Computed values

Formula	Symmetry	Method	Result
C₁₄H₁₃ClO₄	P1̄, no. 2	r²SCAN+rVV10	electrons per atom (filled shells, Cl 3p) 5.1; band centre from the valence band top (filled shells, Cl 3p) -2.90 eV
Ag₃Sc₃ZrS₈	R3̄m, no. 166	r2SCAN meta-GGA	electrons per atom (filled shells, Ag 4d) 9.9; band centre from the valence band top (filled shells, Ag 4d) -2.82 eV; electrons per atom (filled shells, Sc 3d) 1.6; electrons per atom (filled shells, Zr 4d) 2.5; electrons per atom (filled shells, S 3p) 4.8; band centre from the valence band top (filled shells, S 3p) -2.68 eV